Simulation summary

[PBEsol] GdAsO4 (space group I41/amd) (remark: other calculations of this phase find no net moment): magnetic moment per formula unit = 7.00 μB
[r2SCAN] Fe2Rh6AlGa3 (space group I4mm) (remark: another spin order may be lower): magnetic moment per formula unit = 8.72 μB
[r2SCAN] HfNb2Mo (space group F-43m): magnetic moment per formula unit = 0.00 μB
[r2SCAN] iron trichloride (FeCl3) (space group P6_3/mcm) (remark: other calculations of this phase find no net moment): magnetic moment per formula unit = 4.83 μB
[r2SCAN] CuMnSbO4 (space group Pnma) (remark: another spin order may be lower): magnetic moment per formula unit = 5.15 μB
[LDA] Heusler Co2MnSi (space group Fm-3m): magnetic moment per formula unit = 5.0 μB
[HSE06] strontium scandium oxide (Sr2Sc2O5) (space group Ima2): magnetic moment per formula unit = 0.00 μB
[r2SCAN+rVV10] CsCl·2H2O (space group P4mm): magnetic moment per formula unit = 0.00 μB
[r2SCAN] copper titanium nitride (CuTi8N7) (space group P4_332): magnetic moment per formula unit = 0.00 μB
[r2SCAN] radium manganese phosphide (RaMn2P2) (space group I4/mmm): magnetic moment per formula unit = 0.00 μB
[LDA] Mg2CeLa intermetallic (space group Fm-3m) (remark: another spin order may be lower): magnetic moment per formula unit = 0.85 μB
[r2SCAN+rVV10] sodium magnesium indium telluride (NaMg2InTe4) (space group I-42m): magnetic moment per formula unit = 0.00 μB
[r2SCAN+rVV10] HgBeSe2 (space group I-42d): magnetic moment per formula unit = 0.00 μB
[r2SCAN] La5Si3O13 (space group P6_3/m): magnetic moment per formula unit = 0.00 μB
[r2SCAN+rVV10] lanthanum iridium selenide (La4IrSe3) (space group Cmmm): magnetic moment per formula unit = 0.00 μB
[PBEsol] Cu3As2O8 (space group P-1) (remark: not the ground state): magnetic moment per formula unit = 2.50 μB
[r2SCAN+rVV10] potassium nickel antimonide (KNi5Sb2) (space group R-3m) (remark: the magnetic order is undecided): magnetic moment per formula unit = 0.86 μB
[r2SCAN] niobium rhodium silicide (NbRhSi) (space group Pnma): magnetic moment per formula unit = 0.00 μB
[r2SCAN] Fe2GeN3 (space group Cmc2_1): magnetic moment per formula unit = 0.00 μB
[r2SCAN] Sc3Mg2Al intermetallic (space group P4/mmm): magnetic moment per formula unit = 0.56 μB
[r2SCAN] Zr3Ru intermetallic (space group P4/mmm): magnetic moment per formula unit = 0.00 μB
[TASK] chromium niobium hafnium nitride (Cr3NbHf2N6) (space group P3m1) (remark: another spin order may be lower): magnetic moment per formula unit = 8.31 μB
[r2SCAN] potassium mercury oxide (K6Hg5O8) (space group C2/m): magnetic moment per formula unit = 0.00 μB
[r2SCAN] TaNbSn intermetallic (space group Cmcm): magnetic moment per formula unit = 0.00 μB